{"formula": "β-Ga₁.₇₅In₀.₂₅O₃/β-Al₀.₂₅In₀.₂₅Ga₁.₅O₃ on β-Ga₂O₃(−201)", "xc": "a dielectric-dependent hybrid + SOC", "electron barrier from the first layer into the second [eV]": 0.155, "theoretical first layer's gap [eV]": 4.871, "theoretical second layer's gap [eV]": 5.051}